Computed values

Formula  Space group  Case  Theory  Remark  Result
chalcopyrite magnesium silicon arsenide  -  Si self-interstitial, growth conditions most conducive to defect formation  r2SCAN with HSE06 band edges  further charges may be stable  defect formation energy at the valence band maximum (q = +2) 1.90 eV; defect formation energy at the valence band maximum (q = +1) 2.55 eV; defect formation energy at the valence band maximum (q = 0) 3.02 eV
Au2Ag3  C2/m  (001) surface, 9.1 Å film  PBEsol  -  surface formation energy 1.25 J m⁻²